C₇H₁₂N₆ [P-1] by r²SCAN+rVV10 => bulk over shear modulus 1.87, longitudinal sound speed 4.82 km/s, transverse sound speed 2.70 km/s, mean sound speed 3.00 km/s, Debye temperature 450 K, minimum lattice thermal conductivity 1.4 W/(m K)
Sc2Co2Sn2C [C2/m] by r2SCAN (remark: metallic, and in good metals electrons carry most of the heat) => bulk over shear modulus 2.35, longitudinal sound speed 4.87 km/s, transverse sound speed 2.54 km/s, mean sound speed 2.84 km/s, Debye temperature 331 K, minimum lattice thermal conductivity 0.85 W/(m K)